First-principles data

* orthorhombic NaAg(NO2)2 (Fdd2): r²SCAN longitudinal piezoelectric e constant maximised over direction 0.06 C m⁻², magnitude of the piezoelectric charge constant under hydrostatic pressure 1.8 pC/N, max. coupling kt² 0.3 %, largest effective e_31 of a substrate-clamped film 0.22 C m⁻², highest piezoelectric harvester figure of merit 0.71 GPa
* tetragonal ZnGaAlSe4 (I-4): r²SCAN longitudinal piezoelectric e constant maximised over direction 0.09 C m⁻², max. longitudinal piezo coefficient d 1.2 pC/N, highest piezoelectric d constant for shear deformation 2.3 pC/N, magnitude of the piezoelectric charge constant under hydrostatic pressure 0.0 pC/N, highest longitudinal piezoelectric coefficient g 14.9 mV m/N, max. coupling kt² 0.1 %
* chalcopyrite AgGaSe2 (I-42d): r²SCAN longitudinal piezoelectric e constant maximised over direction 0.21 C m⁻², max. longitudinal piezo coefficient d 5.1 pC/N, highest piezoelectric d constant for shear deformation 13.1 pC/N, magnitude of the piezoelectric charge constant under hydrostatic pressure 0.0 pC/N, highest longitudinal piezoelectric coefficient g 52.5 mV m/N, max. coupling kt² 0.5 %
* LaBiCu2O2S2 (P4mm): r²SCAN longitudinal piezoelectric e constant maximised over direction 1.72 C m⁻², max. longitudinal piezo coefficient d 28.3 pC/N, highest piezoelectric d constant for shear deformation 70.5 pC/N, magnitude of the piezoelectric charge constant under hydrostatic pressure 5.9 pC/N, highest longitudinal piezoelectric coefficient g 74.5 mV m/N, max. coupling kt² 7.0 %
* AgZn2InS4 (I-42m): r²SCAN longitudinal piezoelectric e constant maximised over direction 0.22 C m⁻², max. longitudinal piezo coefficient d 3.4 pC/N, highest piezoelectric d constant for shear deformation 6.4 pC/N, magnitude of the piezoelectric charge constant under hydrostatic pressure 0.0 pC/N, highest longitudinal piezoelectric coefficient g 41.8 mV m/N, max. coupling kt² 0.5 %
* triclinic V3S5 (P1): r2SCAN+U and PBEsol+U longitudinal piezoelectric e constant maximised over direction 1.03 C m⁻², max. longitudinal piezo coefficient d 15.3 pC/N, highest piezoelectric d constant for shear deformation 24.9 pC/N, magnitude of the piezoelectric charge constant under hydrostatic pressure 13.3 pC/N, highest longitudinal piezoelectric coefficient g 105 mV m/N, max. coupling kt² 8.8 %
* tetragonal C12H16AgBF4N4O2 (P-4): r2SCAN+rVV10 and r2SCAN longitudinal piezoelectric e constant maximised over direction 0.05 C m⁻², magnitude of the piezoelectric charge constant under hydrostatic pressure 0.0 pC/N, max. coupling kt² 0.3 %, largest effective e_31 of a substrate-clamped film 0.07 C m⁻², highest piezoelectric harvester figure of merit 0.15 GPa
* cubic TiAuIn (F-43m): r²SCAN longitudinal piezoelectric e constant maximised over direction 0.13 C m⁻², max. longitudinal piezo coefficient d 1.1 pC/N, highest piezoelectric d constant for shear deformation 2.0 pC/N, magnitude of the piezoelectric charge constant under hydrostatic pressure 0.0 pC/N, highest longitudinal piezoelectric coefficient g 4.4 mV m/N, max. coupling kt² 0.0 %
* orthorhombic MgZnTe2 (Pmc21): r2SCAN+rVV10 and r2SCAN longitudinal piezoelectric e constant maximised over direction 0.08 C m⁻², max. longitudinal piezo coefficient d 2.3 pC/N, highest piezoelectric d constant for shear deformation 5.8 pC/N, magnitude of the piezoelectric charge constant under hydrostatic pressure 0.6 pC/N, highest longitudinal piezoelectric coefficient g 29.7 mV m/N, max. coupling kt² 0.1 %
* rhombohedral In3CrS6 (R3): r2SCAN and PBEsol+U longitudinal piezoelectric e constant maximised over direction 0.29 C m⁻², max. longitudinal piezo coefficient d 2.6 pC/N, highest piezoelectric d constant for shear deformation 4.3 pC/N, magnitude of the piezoelectric charge constant under hydrostatic pressure 1.9 pC/N, highest longitudinal piezoelectric coefficient g 13.6 mV m/N, max. coupling kt² 0.3 %
* monoclinic Ag5AuF4 (Cm): r²SCAN longitudinal piezoelectric e constant maximised over direction 0.15 C m⁻², max. longitudinal piezo coefficient d 5.5 pC/N, highest piezoelectric d constant for shear deformation 9.7 pC/N, magnitude of the piezoelectric charge constant under hydrostatic pressure 0.6 pC/N, highest longitudinal piezoelectric coefficient g 52.4 mV m/N, max. coupling kt² 0.2 %
* CdSb2 (I4122): r2SCAN+rVV10 and r2SCAN longitudinal piezoelectric e constant maximised over direction 0.00 C m⁻², max. longitudinal piezo coefficient d 0.0 pC/N, highest piezoelectric d constant for shear deformation 6.4 pC/N, magnitude of the piezoelectric charge constant under hydrostatic pressure 0.0 pC/N, highest longitudinal piezoelectric coefficient g 0.0 mV m/N, max. coupling kt² 0.0 %
* orthorhombic Co3VSe2S2 (Cmm2): r2SCAN and HSE06 longitudinal piezoelectric e constant maximised over direction 0.05 C m⁻², max. longitudinal piezo coefficient d 1.2 pC/N, highest piezoelectric d constant for shear deformation 2.5 pC/N, magnitude of the piezoelectric charge constant under hydrostatic pressure 0.7 pC/N, highest longitudinal piezoelectric coefficient g 12.4 mV m/N, max. coupling kt² 0.0 %
* rhombohedral MgNiGa4O8 (R3m): r2SCAN+U and HSE06 longitudinal piezoelectric e constant maximised over direction 0.33 C m⁻², max. longitudinal piezo coefficient d 1.4 pC/N, highest piezoelectric d constant for shear deformation 2.6 pC/N, magnitude of the piezoelectric charge constant under hydrostatic pressure 0.2 pC/N, highest longitudinal piezoelectric coefficient g 15.9 mV m/N, max. coupling kt² 0.4 %
* AsS5F (P1): r2SCAN+rVV10 and r2SCAN longitudinal piezoelectric e constant maximised over direction 0.32 C m⁻², magnitude of the piezoelectric charge constant under hydrostatic pressure 5.4 pC/N, max. coupling kt² 1.8 %, largest squared electromechanical coupling factor for thickness-shear vibration 2.4 %, largest effective e_31 of a substrate-clamped film 0.16 C m⁻², highest piezoelectric harvester figure of merit 0.46 GPa